First-principles data

r²SCAN+rVV10 gives hexagonal Mo2Se3S (P-6m2) a theoretical energy band gap of 0.44 eV.
HSE06 gives the (100) surface of AgCu2PSe4 (I-42m) (11.4 Å film) a theoretical energy band gap of 1.90 eV.